Calculations on PrKTe2 [No. 166] with DFT-PBE (remark: 4f levels left out) yield a calculated least direct gap of 1.95 eV. Calculations on S3O8 [No. 1] with hybrid DFT (HSE06) yield a calculated least direct gap of 6.52 eV. With hybrid DFT (HSE06), we obtain for HgRb3ClF4 [No. 123] a calculated least direct gap of 4.35 eV. With hybrid DFT (HSE06), we obtain for AsTeI [Pnma] a calculated least direct gap of 1.35 eV. Calculations on CsTlNiF6 [F-43m] with r2SCAN+U yield a calculated least direct gap of 2.40 eV. Calculations on BaCsPoF [No. 129] with hybrid DFT (HSE06) yield a calculated least direct gap of 1.74 eV. With hybrid DFT (HSE06), we obtain for NaKO [No. 63] a calculated least direct gap of 2.87 eV. Calculations on Mn7O6F2 [No. 8] with r2SCAN+U yield a calculated least direct gap of 1.03 eV. With hybrid DFT (HSE06), we obtain for CuTeCl [No. 5] a calculated least direct gap of 1.52 eV. In experiments on CuTeCl (I41/amd), the optical gap is 1.4 eV (single crystal, 298 K, spectral reflectance). With DFT (r2SCAN), we obtain for AgNaSe [No. 129] a calculated least direct gap of 0.55 eV. With r2SCAN+U, we obtain for Cr2TlF5 [No. 71] a calculated least direct gap of 2.24 eV. Calculations on Ta3ScN6 [No. 148] with DFT (r2SCAN) yield a calculated least direct gap of 1.79 eV.